NiGe (P4/nmm), (001) surface, 9.6 Å film by HSEsol+SOC (remark: doubtful: it includes the strain energy of another functional's geometry) -> surface energy γ 1.72 J m-2
YSi₈O (0001) surface (#166) by r²SCAN -> surface energy γ 1.07 J m-2
SrV3O7 (Pmmn), (011) surface, ending in 2 O over Sr by r²SCAN+U -> surface energy γ 0.93 J m-2
Ga₃Ca₃Ge₂SbO₁₄ (101̄0) surface (#150) by GGA-PBEsol -> surface energy γ 0.90 J m-2
IrY₂Si₂ (201̄) surface (#12), Y termination above YSi by r²SCAN -> surface energy γ 1.09 J m-2
Ga₃InPd₄La₂ (112) surface (#115), Ga termination above Pd by r²SCAN -> surface energy γ 1.01 J m-2
Ti₈RhLa₇Sb₈O₄₈ (101̄1) surface (#149) by r²SCAN (remark: may be polar) -> surface energy γ 0.95 J m-2
RuZnSr₂O₆ (201̄) surface (#12), half a plane of Zn termination above SrO₂ by r²SCAN -> surface energy γ 1.03 J m-2
AlZn₄Sc₂Li (312) surface (#123) by GGA-PBEsol -> surface energy γ 1.40 J m-2
MoTa₅ (101̄0) surface (#164), 8.0 Å film by HSE (remark: doubtful: it includes the strain energy of another functional's geometry) -> surface energy γ 3.15 J m-2
Ti₂Sc₂O₇ (221) surface (#15) by r²SCAN+U+rVV10 -> surface energy γ 1.13 J m-2
ZnMoN2 (P63mc), (10-11) surface by r²SCAN (remark: may be polar) -> surface energy γ 2.06 J m-2